Calculations on LaGaSn (P6/mmm) with AM05 yield a conventional cell volume (Z = 2) of 155.3 Å³.

Calculations on MnFe2PdB2 (Cmm2) with DFT-PBEsol yield a unit cell volume of 227.8 Å³, a number of atoms in the cell of 24 and a volume per atom of 9.492 Å³.

Calculations on PuIn2 (Fd-3m) with rMS-RPBEl yield a volume of the conventional unit cell (24 atoms) of 605.1 Å³.

Calculations on Ta$_6$W$_5$Sb$_2$ (P4/mmm) with DFT (r2SCAN) yield a unit cell volume of 246.1 Å³, a number of atoms in the cell of 13 and a volume per atom of 18.93 Å³.

With DFT-PBEsol, we obtain for WTa2 (Fmmm) a conventional cell volume of 203.0 Å³ and a number of atoms in the cell of 12.

Calculations on NiGe$_2$ (Pnnm) with hybrid DFT (HSE06) yield a unit cell volume of 91.20 Å³, a number of formula units Z of 2 and a volume per atom of 15.20 Å³.

Calculations on ZrTi2N (Cmmm) with DFT (r2SCAN) yield a unit-cell volume (Z = 2) of 121.1 Å³ and a volume per atom of 15.14 Å³.

With PET-MAD-S 1.6 (machine-learned potential), we obtain for Al4B3P3As4 (R3m) a unit cell volume (hexagonal axes) of 754.2 Å³ and a number of formula units Z of 3.